First-principles data

According to r²SCAN, MnFe2Se4 in C2/m has an average atomic basin volume of manganese from Bader analysis of 11.7 Å^3, an average atomic basin volume of iron from Bader analysis of 11.5 Å^3 and an average atomic basin volume of selenium from Bader analysis of 28.7 Å^3. At the r²SCAN level, AuSiSr2 in Amm2 shows an average atomic basin volume of strontium from Bader analysis of 22.1 Å^3, an average atomic basin volume of gold from Bader analysis of 38.7 Å^3 and an average atomic basin volume of silicon from Bader analysis of 34.0 Å^3. According to r²SCAN, InIr2U2 in P4/mbm has an average atomic basin volume of uranium from Bader analysis of 19.6 Å^3, an average atomic basin volume of iridium from Bader analysis of 22.5 Å^3 and an average atomic basin volume of indium from Bader analysis of 21.7 Å^3. At the r²SCAN level, CaCuCrS3 in P21/m shows an average atomic basin volume of calcium from Bader analysis of 13.3 Å^3, an average atomic basin volume of copper from Bader analysis of 11.6 Å^3, an average atomic basin volume of chromium from Bader analysis of 9.8 Å^3 and an average atomic basin volume of sulfur from Bader analysis of 24.3 Å^3. At the r²SCAN level, InNb3 in P4/mmm shows an average atomic basin volume of niobium from Bader analysis of 17.9 Å^3 and an average atomic basin volume of indium from Bader analysis of 20.9 Å^3. According to r²SCAN, AuOScSe in P222_1 has an average atomic basin volume of gold from Bader analysis of 30.2 Å^3, an average atomic basin volume of scandium from Bader analysis of 9.6 Å^3, an average atomic basin volume of oxygen from Bader analysis of 13.2 Å^3 and an average atomic basin volume of selenium from Bader analysis of 26.3 Å^3. At the r2SCAN+rVV10 level, AmCl6K2 in P2_1/c shows an average atomic basin volume of potassium from Bader analysis of 20.9 Å^3, an average atomic basin volume of americium from Bader analysis of 17.6 Å^3 and an average atomic basin volume of chlorine from Bader analysis of 33.9 Å^3. At the r²SCAN level, Co8FeY3 in R-3m shows an average atomic basin volume of yttrium from Bader analysis of 14.5 Å^3, an average atomic basin volume of iron from Bader analysis of 15.2 Å^3 and an average atomic basin volume of cobalt from Bader analysis of 14.8 Å^3. According to r²SCAN, Au4LaMg2Zn in R-3m has an average atomic basin volume of lanthanum from Bader analysis of 22.7 Å^3, an average atomic basin volume of magnesium from Bader analysis of 6.1 Å^3, an average atomic basin volume of gold from Bader analysis of 28.4 Å^3 and an average atomic basin volume of zinc from Bader analysis of 12.5 Å^3. According to r2SCAN+rVV10, Hg2PaF7 in Cc has an average atomic basin volume of mercury from Bader analysis of 23.3 Å^3, an average atomic basin volume of protactinium from Bader analysis of 13.9 Å^3 and an average atomic basin volume of fluorine from Bader analysis of 13.5 Å^3. At the r²SCAN level, calcium peroxide (CaO2) in Cmcm shows an average atomic basin volume of calcium from Bader analysis of 12.0 Å^3 and an average atomic basin volume of oxygen from Bader analysis of 15.0 Å^3. According to r²SCAN, EuPb3 in Pm-3m has an average atomic basin volume of europium from Bader analysis of 21.8 Å^3 and an average atomic basin volume of lead from Bader analysis of 32.7 Å^3. According to r²SCAN, Ga2La5Zn in I4/mcm has an average atomic basin volume of lanthanum from Bader analysis of 29.2 Å^3, an average atomic basin volume of zinc from Bader analysis of 33.5 Å^3 and an average atomic basin volume of gallium from Bader analysis of 30.0 Å^3. According to r²SCAN, GaMoPd6 in P4/mmm has an average atomic basin volume of molybdenum from Bader analysis of 13.4 Å^3, an average atomic basin volume of palladium from Bader analysis of 15.4 Å^3 and an average atomic basin volume of gallium from Bader analysis of 12.4 Å^3. At the r²SCAN level, Mg4N8NbTa3 in R-3m shows an average atomic basin volume of magnesium from Bader analysis of 4.6 Å^3, an average atomic basin volume of tantalum from Bader analysis of 10.3 Å^3, an average atomic basin volume of niobium from Bader analysis of 10.6 Å^3 and an average atomic basin volume of nitrogen from Bader analysis of 13.3 Å^3. At the r²SCAN level, ditantalum boride (Ta2B) in I4/mcm shows an average atomic basin volume of tantalum from Bader analysis of 14.6 Å^3 and an average atomic basin volume of boron from Bader analysis of 11.5 Å^3.